1. orthorhombic Ca2Cl3F in Pmn2_1, no. 31: PET-MAD-S 1.6 (machine-learned potential) (remark: doubtful: the cell and its end members may not have kept one structure) ΔH_mix relative to CaF2 (Pnma) and CaCl2 (Pnma) 22.86 meV per atom